{"compound": "AlNS₂Cl₄", "space_group": "Pnma, no. 62", "method": "r2SCAN+rVV10", "⟨q_Bader⟩(Al) [e]": 2.46, "⟨q_Bader⟩(N) [e]": -1.53, "⟨q_Bader⟩(S) [e]": 1.14, "⟨q_Bader⟩(Cl) [e]": -0.80}
{"compound": "CsCeS₂", "space_group": "R3̄m, no. 166", "method": "r2SCAN+rVV10", "stiffness coefficient c11 [GPa]": 76.0, "stiffness coefficient c12 [GPa]": 22.9, "stiffness coefficient c13 [GPa]": 26.0, "stiffness coefficient c33 [GPa]": 74.4, "stiffness coefficient c44 [GPa]": 23.5, "stiffness coefficient c14 [GPa]": 9.3}
{"compound": "MoAlB4", "space_group": "Immm", "method": "DFT-r2SCAN", "avg. Im ε_inter for λ from 800 to 2500 nm": 18}
{"compound": "Cr₉Si₂O₁₅(CH₃)₂(BO₃)", "space_group": "P1̄, no. 2", "method": "r2SCAN+U+rVV10", "ρ [g/cc]": 3.62, "formation energy ΔEcp relative to the most competing phases [meV/atom]": 47}